First-principles data

Formula  Symmetry  System  Functional  Result
CdO  Fm-3m  -2% biaxial strain in the (001) plane  vdW-DF3-opt2  density of states within about 0.2 eV of the Fermi energy 0.141 states/eV per atom; strain energy 7.469 meV atom⁻¹; average of the two in-plane principal stresses (tension taken as positive) -4.683 GPa
AlAgSiTe₄  I4̄  holes in the valence band  HSE06 with spin–orbit coupling  S at carrier concentration 1e+18 cm⁻³ and T = 300 K 409 uV/K; S at carrier concentration 1e+19 cm⁻³ and T = 300 K 234 uV/K; S at carrier concentration 1e+20 cm⁻³ and T = 300 K 123 uV/K; S at carrier concentration 1e+21 cm⁻³ and T = 300 K 56 uV/K
Mg₆Ba₂Ge₃  P6̄2m  -  DFT (r2SCAN)  rigidity modulus 31.2 GPa; Young's modulus of elasticity 74.8 GPa; Poisson ratio (ν) 0.20; calculated density 3.66 g/cm^3; incompressibility K 41.5 GPa; universal anisotropic index 0.05
Ag₂RbPSe₄  I222  -  r2SCAN+rVV10  hole eff. mass (a direction) 0.35 m_e; hole effective mass along the b axis 0.36 m_e; hole effective mass along [001] 0.50 m_e